First-principles data

Rb2PuBr2Cl4 (C2/m); r2SCAN+U; absolute local spin moment on Pu including SOC 3.69 μB; net spin magnetic moment including spin–orbit interaction 3.85 μB per formula unit
monoclinic Tl3Pu2VS6 (No. 12); r2SCAN meta-GGA; absolute local spin moment on Pu including SOC 4.45 μB; absolute local spin moment on V including SOC 2.08 μB; net spin magnetic moment including spin–orbit interaction 11.69 μB per formula unit